First-principles data

Task: estimate the PET-OMat-S (machine-learned potential) result for ZrNbN2 in Imma.
Answer: volume of the unit cell (Z = 8) 369.9 Å³

Task: estimate the MACE-MPA-0 (machine-learned potential) result for Zr2MnIr2NiAl2 in P-4m2.
Answer: volume of the unit cell (8 atoms) 124.6 Å³

Q: What does DFT (r2SCAN) give for Pr4Th3Ni3 in P63mc?
A: The volume of the unit cell (20 atoms) is 535.2 Å³.

Task: estimate the DFT (PBE) result for Ba2CaAu2 in Immm.
Answer: volume of the unit cell (10 atoms) 354.6 Å³ and volume per atom 35.46 Å³

Q: What does DFT (r2SCAN) give for the Ti-Cu compound Ti$_3$Cu in Fm$\bar{3}$m (remark: doubtful: the cells may be in different spin or electronic states, so their differences needn't come from the stated change)?
A: The volume of the unit cell (16 atoms) is 257.7 Å³.

Task: estimate the DFT (r2SCAN) result for the Nb-Fe-Ir compound NbFeIr$_2$ in P4/mmm (remark: doubtful).
Answer: volume of the unit cell (4 atoms) 58.04 Å³ and volume per atom 14.51 Å³

Task: estimate the DFT-LDA result for SnCoGe (tin cobalt germanide) in F$\bar{4}$3m.
Answer: volume of the unit cell 196.6 Å³ and number of formula units Z 4

Task: estimate the DFT (r2SCAN) result for the Sr-Ag-Zn compound Sr$_4$Ag$_5$Zn$_2$ in P2/m.
Answer: volume of the unit cell (Z = 1) 295.7 Å³ and volume per atom 26.88 Å³

Q: What does DFT (r2SCAN) give for the Sc-Mo-Al-In compound ScMo$_2$AlIn$_3$ in Fmm2?
A: The volume of the unit cell is 535.9 Å³, the number of atoms in the cell is 28 and the volume per atom is 19.14 Å³.

Q: What does r2SCAN+D3(BJ) give for Bi4 S1 Se1 Te4 in Cm?
A: The volume of the unit cell (20 atoms) is 645.5 Å³ and the volume per atom is 32.28 Å³.

Q: What does DFT (r2SCAN) give for Fe4 Ge1 Sb1 Ti2 in P4/mmm?
A: The volume of the unit cell (Z = 1) is 105.4 Å³.

Q: What does DFT (PBEsol) give for ordered Hf$_{0.8}$Ti$_{0.2}$C in I4/m?
A: The volume of the unit cell (20 atoms) is 236.0 Å³.

Q: What does DFT (r2SCAN) give for LiGaSe$_2$ (lithium gallium selenide) in P$\bar{4}$m2?
A: The volume of the unit cell (4 atoms) is 91.96 Å³.

Task: estimate the r2SCAN+U result for O4 Si1 V2 in Pnma.
Answer: volume of the unit cell (Z = 4) 309.7 Å³ and volume per atom 11.06 Å³

Q: What does MACE-MPA-0 (machine-learned potential) give for ordered CdS$_{0.75}$Se$_{0.25}$ in Pmm2?
A: The volume of the unit cell is 217.8 Å³ and the number of atoms in the cell is 8.

Task: estimate the r2SCAN+D3(BJ) result for Bi2 Cu1 In1 O2 S2 in P$\bar{4}$m2.
Answer: volume of the unit cell 146.2 Å³ and number of formula units Z 1

Task: estimate the DFT (PBEsol) result for ScAlO$_3$ (scandium aluminum oxide) in R3c.
Answer: volume of the unit cell (hexagonal axes, Z = 6) 292.1 Å³

Q: What does optB88-vdW give for BeLiVO$_4$ (beryllium lithium vanadium oxide) in I$\bar{4}$?
A: The volume of the unit cell (14 atoms) is 155.4 Å³.

Q: What does r2SCAN+rVV10 give for the Ca-Sn-Bi compound Ca$_5$Sn$_2$Bi$_6$ in Pbam?
A: The volume of the unit cell (26 atoms) is 836.9 Å³ and the volume per atom is 32.19 Å³.

Q: What does MEAM (force field) give for the Co-Ni compound CoNi in P$\bar{6}$m2?
A: The volume of the unit cell (Z = 1) is 22.03 Å³ and the volume per atom is 11.01 Å³.

Task: estimate the DFT (r2SCAN) result for Sc3GeSe2 in Immm.
Answer: volume of the unit cell (12 atoms) 247.8 Å³

Task: estimate the PBE+D3(BJ) result for Pd1 S3 Se3 Ta2 in Cm.
Answer: volume of the unit cell (18 atoms) 360.2 Å³

Task: estimate the DFT (r2SCAN) result for Sr$_3$Nb$_4$O$_{12}$ (strontium niobium oxide) in Im$\bar{3}$.
Answer: volume of the unit cell (Z = 2) 510.7 Å³

Q: What does PET-OMAD-S (machine-learned potential) give for layered LiMoO$_2$ in R$\bar{3}$m?
A: The volume of the unit cell (hexagonal axes) is 105.5 Å³ and the number of formula units Z is 3.

Task: estimate the DFT (PBE) result for ScTi2Fe2Al3 in P4mm.
Answer: volume of the unit cell 119.8 Å³, number of atoms in the cell 8 and volume per atom 14.98 Å³

Task: estimate the DFT (PBEsol) result for the Co-Fe-Pt compound Co$_4$FePt$_3$ in I4/mmm.
Answer: volume of the unit cell 199.4 Å³, number of atoms in the cell 16 and volume per atom 12.47 Å³

Task: estimate the PET-OMat-S (machine-learned potential) result for the Zr-Co-Ga compound Zr$_4$CoGa in P4/mcc.
Answer: volume of the unit cell (Z = 2) 233.5 Å³

Task: estimate the LAK result for AuCl$_3$ (gold chloride) in P2$_1$/c.
Answer: volume of the unit cell 431.0 Å³ and number of formula units Z 4

Task: estimate the DFT-LDA result for In1 P1 Te1 Zn1 in R3m.
Answer: volume of the unit cell (hexagonal axes, 12 atoms) 316.2 Å³ and volume per atom 26.35 Å³

Q: What does r2SCAN+rVV10 give for Ag2 Hg1 Po4 Si1 in I$\bar{4}$?
A: The volume of the unit cell is 548.2 Å³ and the number of formula units Z is 2.

Task: estimate the DFT (PBEsol) result for YInTe$_2$ (yttrium indium telluride) in Amm2.
Answer: volume of the unit cell (8 atoms) 221.3 Å³ and volume per atom 27.67 Å³

Task: estimate the DFT (r2SCAN) result for the Mg-Rh compound Mg$_5$Rh in C2/m.
Answer: volume of the unit cell (12 atoms) 233.2 Å³